Computed values

We ran DFT (r2SCAN) on SrPt4Si4 in I422 and found that its per-atom electron population of the occupied Pt(5d) states is 9.0, its centre of gravity of the occupied Pt 5d states with respect to the Fermi energy is -4.83 eV, its per-atom electron population of the occupied Si(3p) states is 2.9 and its centre of gravity of the occupied Si 3p states with respect to the Fermi energy is -5.11 eV.

When langasite-type TaAl₃Sr₃Si₂O₁₄ is calculated with DFT (r2SCAN), the per-atom electron population of the occupied O(2p) states is 5.2 and the occupied O 2p band center relative to the valence band maximum is -2.12 eV.

We ran DFT (r2SCAN) on Zn₅IrMg₆ in P2/m and found that its per-atom electron population of the occupied Ir(5d) states is 8.7, its centre of gravity of the occupied Ir 5d states with respect to the Fermi energy is -2.37 eV, its per-atom electron population of the occupied Zn(3d) states is 10 and its centre of gravity of the occupied Zn 3d states with respect to the Fermi energy is -7.64 eV.

We ran r2SCAN+rVV10 on InHg₂RbS₄ in I222 and found that its per-atom electron population of the occupied Rb(4p) states is 6.0, its occupied Rb 4p band center relative to the valence band maximum is -9.30 eV, its per-atom electron population of the occupied Hg(5d) states is 9.9, its occupied Hg 5d band center relative to the valence band maximum is -6.15 eV, its per-atom electron population of the occupied In(5s) states is 1.0 and its occupied In 5s band center relative to the valence band maximum is -5.77 eV.

We ran DFT (r2SCAN) on Ga₃AgY₂ in Fmmm and found that its per-atom electron population of the occupied Ga(4p) states is 2.4 and its centre of gravity of the occupied Ga 4p states with respect to the Fermi energy is -2.66 eV.

We ran r2SCAN+rVV10 on C₂₀H₃₂O₂Si₄ in P1̄ and found that its per-atom electron population of the occupied H(1s) states is 0.7, its occupied H 1s band center relative to the valence band maximum is -4.92 eV, its per-atom electron population of the occupied Si(3p) states is 1.5, its occupied Si 3p band center relative to the valence band maximum is -3.80 eV, its per-atom electron population of the occupied C(2p) states is 3.2 and its occupied C 2p band center relative to the valence band maximum is -3.40 eV.

We ran r2SCAN+rVV10 on C₂₆H₂₄N₂O₁₀S₂Zn in P1̄ and found that its per-atom electron population of the occupied N(2p) states is 3.6, its occupied N 2p band center relative to the valence band maximum is -4.40 eV, its per-atom electron population of the occupied H(1s) states is 0.6, its occupied H 1s band center relative to the valence band maximum is -5.59 eV, its per-atom electron population of the occupied Zn(3d) states is 10 and its occupied Zn 3d band center relative to the valence band maximum is -4.16 eV.

We ran DFT (r2SCAN) on SnAl₃Sc₄ in Pmm2 and found that its per-atom electron population of the occupied Sc(3d) states is 1.8, its centre of gravity of the occupied Sc 3d states with respect to the Fermi energy is -1.25 eV, its per-atom electron population of the occupied Al(3p) states is 2.6, its centre of gravity of the occupied Al 3p states with respect to the Fermi energy is -2.06 eV, its per-atom electron population of the occupied Sn(5s) states is 1.3 and its centre of gravity of the occupied Sn 5s states with respect to the Fermi energy is -7.86 eV.